DFT results

compound & space group & method & result \\
\hline
Nb₂Fe₂SbAs & P4̄m2, no. 115 & PET-OMAD-S (machine-learned potential) & unit cell volume 96.35 Å³; number of formula units Z 1 \\
Cs₂Rb₂AuI₂Br & Cmmm, no. 65 & DFT (PBEsol) & unit cell volume 769.5 Å³; number of formula units Z 2 \\
SrMnTeO₆ & P312, no. 149 & DFT (PBEsol) & unit cell volume 120.3 Å³; number of atoms in the cell 9 \\
ordered Si₀.₅Ge₀.₂₅Sn₀.₂₅ & P2/m, no. 10 & DFT (r2SCAN) & unit cell volume (8 atoms) 193.1 Å³ \\
majindeite (Mg₂Mo₃O₈) & - & r2SCAN+U & unit cell volume 297.2 Å³; number of formula units Z 2 \\
Ni₅Ge₂Si & I4/mmm, no. 139 & DFT (r2SCAN) & unit cell volume (Z = 2) 211.0 Å³ \\
CaIn₂Si₂ & P4mm, no. 99 & DFT (PBEsol) & unit cell volume (Z = 1) 135.7 Å³ \\
C8H6Se2 & P21/c & PBEsol+D3(BJ) & unit cell volume 357.6 Å³; number of atoms in the cell 32; volume per atom 11.17 Å³ \\
ordered W₀.₅Mo₀.₅N & P6̄m2, no. 187 & r2SCAN+D3(BJ) & unit cell volume 40.24 Å³; number of atoms in the cell 4 \\
K₃HoAc₂Se₆ & C2/m, no. 12 & r2SCAN+rVV10 & unit cell volume (24 atoms) 768.7 Å³ \\
NiCu₂ & Fm3̄m, no. 225 & DFT (r2SCAN) & unit cell volume 158.3 Å³; number of atoms in the cell 12 \\
In₄Te₃ & Pnnm, no. 58 & DFT (r2SCAN) & unit cell volume 929.3 Å³; number of formula units Z 4 \\